Simulation summary

crystal, symmetry, case, theory, remark, result, measured
wurtzite BeO, -, -, BEEF-vdW, -, elastic stiffness c33 477 GPa; elastic stiffness c44 141 GPa; elastic stiffness c66 160 GPa, "C33 = 494 GPa (bromellite), C44 = 153 GPa (bromellite), C66 = 163 GPa (single crystal)"
Y2Sc2Sn2C, I4/mmm, -, r2SCAN, -, interband ε_2 at 0.5 eV 21; interband ε_2 at 0.75 eV 18; interband ε_2 at 1 eV 20; interband ε_2 at 1.25 eV 17; interband ε_2 at 1.5 eV 18; interband ε_2 at 2 eV 20, -
CuPdNi2Ge2, P4mm, -, r2SCAN, -, D(E) averaged from about 0.2 eV below to about 0.2 eV above E_F 0.478 states/eV per atom; isotropically averaged Drude plasma energy 4.799 eV; unscreened plasma energy in the basal plane 5.292 eV; ω_p ∥ c 3.615 eV; orientationally averaged ρλ figure of merit 11.96 10⁻¹⁶ Ω m²; basal-plane ρλ 10.32 10⁻¹⁶ Ω m², -
Sc3Te, P4/mmm, -, r2SCAN, -, D(E_F) 0.89 per eV per atom, -
Ta3Cr3N, Fd-3m, -, r2SCAN, -, shortest Ta–N distance 2.16 Å; distance between nearest chromium atoms 2.44 Å, -
C24H21F2NO3, P1, -, r²SCAN+rVV10, -, pressure coefficient of the band gap dE_g/dP -58.5 meV/GPa; theoretical V(dE_g/dV) 0.69 eV; theoretical direct-gap volume deformation potential a_V 0.69 eV; bulk modulus (K) 11.9 GPa, -
Li3(NH2)2I, Cmc21, -, r2SCAN, -, hull distance 29 meV per atom; energy of cohesion 3.19 eV per atom; crystal density 2.37 g/cm3; SOC-corrected formation energy -0.697 eV per atom, -
VNO, P21/c, -, r2SCAN, -, "minimum optical phonon frequency ω_min at the Γ point (imaginary modes negative) 188.0 cm^-1; κ_l,avg (300 K) 21.08 W/mK; average lattice thermal conductivity of the isotopically pure crystal at 300 K 21.09 W/mK", -
CoSbF5, C2/c, -, r²SCAN+U shifted to the HSE06 gap, -, refractive index extrapolated to infinite wavelength 1.68; ion-clamped dielectric constant 2.82; refractive index at 589 nm 1.71; birefringence Δn at long wavelengths 0.098; double refraction for 589 nm light 0.107; Abbe's number 37, -
Mg2Ni2Si3, C2/m, -1% uniaxial strain along [100], PET-OMAD-S (machine-learned potential), -, strain energy per atom 0.752 meV per atom; uniaxial normal stress (compression negative) -1.751 GPa, -
Mg11Mn2O13, Immm, -, r²SCAN+U, -, B_0 165 GPa, -
La4Si2O7Se3, I41/amd, -, HISS, -, "theoretical electronic band gap at the HISS level 3.72 eV; theoretical smallest vertical gap relative to the band gap E_g, both from HISS 0.03 eV", -
Li3PrPm2Se6, C2/m, -, r2SCAN, -, shortest Li–Se distance 2.86 Å; shortest Pm–Se distance 2.94 Å; shortest Pr–Se distance 2.97 Å, -
BaFeRuO6, P312, -, r²SCAN+U, has imaginary modes; without LO-TO splitting, highest Γ-point phonon frequency 694 cm^-1, -
Sr2Au15In2, R-3m, -, r2SCAN, -, Fermi-level DOS including spin-orbit effects 0.38 per eV per atom, -
Ba4Hf3TiO12, Amm2, -, r2SCAN, -, frequency of the strongest Raman-active phonon 555 cm^-1; percentage share of the strongest Raman line in the spectrum's area 40; Raman scattering efficiency of the most intense mode 250 ×10⁻⁹ per cm per sr; sum of the scattering efficiencies of all Raman lines 610 ×10⁻⁹ per cm per sr; isotropic average of the electronic dielectric tensor 4.48, -
MnGaIrO6, C2/c, at 300 K, r²SCAN+U, -, a-axis κ_ph within one 100 nm crystallite 6.2 W/mK; lattice thermal conductivity κ_L of an individual 100 nm crystallite along the b axis 6.7 W/mK; phonon thermal conductivity in the c direction inside one 100 nm grain 4.8 W/mK, -
CsAgS3, C2/c, -, evGW0@r²SCAN, -, theoretical bandgap energy 3.2 eV, -
CuPdTe4, P2/m, -, r²SCAN+rVV10, -, resistivity–mean free path product along the worst axis 30.2 ×10⁻¹⁶ Ω m², -
Pd3CuZn2, Cmmm, -, r2SCAN, -, "ε_1 at 633 nm -7.7; optical dielectric constant (imaginary part, 633 nm) 16", -
CoInTeO5, P-1, -, r²SCAN+U+rVV10, -, magnetic moment per atom 0.0 μ_B/atom, -
Sr2Rh4IrSb3, P-4m2, -, r2SCAN, -, second-order elastic constant C11 164 GPa; second-order elastic constant C12 65.9 GPa; second-order elastic constant C13 98.2 GPa; second-order elastic constant C33 179 GPa; second-order elastic constant C44 46.0 GPa; second-order elastic constant C66 22.0 GPa, -
wurtzite-derived Zn3MoN4, -, "molybdenum-site tantalum, on 1 of 4 sublattice sites", HSE06, -, theoretical largest energy gap near the Fermi level 3.152 eV; theoretical energy of the lowest unoccupied state relative to the highest occupied state 0.000 eV, -
Sr2(O2)F2, C2/m, holes, HSE06 + SOC, -, "Seebeck coefficient (1e+18 cm⁻³ doping, 900 K) 766 μV/K; Seebeck coefficient (1e+19 cm⁻³ doping, 900 K) 568 μV/K; Seebeck coefficient (1e+20 cm⁻³ doping, 900 K) 370 μV/K; Seebeck coefficient (1e+21 cm⁻³ doping, 900 K) 180 μV/K", -
RbAcSn2Br8, P-1, -, r²SCAN+rVV10, -, shortest Sn–Br distance 2.69 Å; shortest Ac–Br distance 3.01 Å; shortest Rb–Br distance 3.31 Å, -
Hf3Pd12Bi, P4/mmm, -, r2SCAN, -, D(E_F) 0.37 per eV per atom, -
Ge2TeSe, Pm, -, HSE06 + SOC, -, intrinsic Seebeck coefficient at 300 K with DOS scattering 200 μV/K; intrinsic Seebeck coefficient at 600 K with DOS scattering 118 μV/K; intrinsic Seebeck coefficient at 900 K with DOS scattering 72 μV/K, -
Sr12Au6In, Im-3, -, r2SCAN, -, cell volume per atom 36 A^3/atom, -
YSbS3, P21/m, at 300 kelvin, r²SCAN+rVV10, -, size of cubic forces relative to harmonic forces in per cent for classical thermal motion 18; four-phonon scattering as a percentage of all scattering of heat-carrying phonons 6; Wigner coherence term as a percentage of total κ_L 5, -
Ba2LuTaO6, Fm-3m, "barium-site lanthanum, on 1 of 8 sublattice sites", AM05, -, theoretical largest energy gap near the Fermi level 3.389 eV; theoretical energy of the lowest unoccupied state relative to the highest occupied state 0.000 eV, -
CaZn2(O2)(PO4)2, C2/c, -, r2SCAN, -, vibrational free energy F_vib at T = 50 K 82 meV per atom; vibrational free energy F_vib at T = 100 K 79 meV per atom; vibrational free energy F_vib at T = 200 K 67 meV per atom; vibrational free energy F_vib at T = 298 K 48 meV per atom; vibrational free energy F_vib at T = 600 K -43 meV per atom; vibrational free energy F_vib at T = 1000 K -216 meV per atom, -
Hf3SnO8, I-42m, -, HSE06+BSE, -, index of refraction at 589 nm (excitons included) 2.202, -